DFT results

tin(IV) oxide [#82] was studied in GGA-PBEsol, where its volume of the unit cell (24 atoms) equals 551.3 Å³.

Within r²SCAN+SOC, the scandium indium aluminum nitride Sc2InAlN4 [#123] is found to have a volume of the unit cell (8 atoms) of 89.09 Å³.

Within GGA-PBEsol, the Au-Ag-Pd-In compound AuAg2PdIn [#160] is found to have a volume of the unit cell (hexagonal axes) of 259.1 Å³ and a number of atoms in the cell of 15.

the sodium calcium mercury antimonide NaCaHgSb [#216] was studied in PET-OMAD-S (machine-learned potential), where its volume of the unit cell (Z = 4) equals 416.7 Å³.

NaNbO2 [P-6m2] was studied in SevenNet-0 (machine-learned potential), where its volume of the unit cell (16 atoms) equals 200.9 Å³.

the zinc gallium phosphide ZnGa2P4 [#15] was studied in r²SCAN, where its volume of the unit cell equals 2213 Å³ and its number of formula units Z equals 16.

Within GGA-PBEsol, the hafnium titanium carbide HfTiC2 [#141] is found to have a volume of the unit cell (16 atoms) of 177.9 Å³.

Within LDA+SOC, AlBN2 [C2/m] is found to have a volume of the unit cell of 164.8 Å³ and a number of formula units Z of 4.

Within r²SCAN+rVV10, the nickel iron selenide Ni2FeSe4 [#12] is found to have a volume of the unit cell (14 atoms) of 245.3 Å³.

AlSb [F-43m] was studied in GGA-PBEsol, where its volume of the unit cell (8 atoms) equals 234.7 Å³.

the indium gallium aluminum arsenide In2GaAlAs4 [#25] was studied in GFN1-xTB (tight binding), where its volume of the unit cell equals 196.1 Å³ and its number of formula units Z equals 1.

Ge2 Hf1 O7 Sn1 [#5] was studied in r²SCAN, where its volume of the unit cell equals 297.9 Å³, its number of atoms in the cell equals 22 and its volume per atom equals 13.54 Å³.

Within SevenNet-0 (machine-learned potential), the hafnium tungsten palladium silicide Hf3WPd4Si4 [#6] is found to have a volume of the unit cell of 189.4 Å³ and a number of atoms in the cell of 12.

Hg1 S4 Te1 Zn4 [#44] was studied in GGA-PBEsol, where its volume of the unit cell equals 438.7 Å³ and its number of formula units Z equals 2.

Within PET-OMAD-S (machine-learned potential), B11 TiAu [P4/nmm] is found to have a volume of the unit cell of 65.57 Å³ and a number of atoms in the cell of 4.

NbSi2O6 [P-31m] was studied in mBEEF, where its volume of the unit cell (Z = 1) equals 81.89 Å³ and its volume per atom equals 9.099 Å³.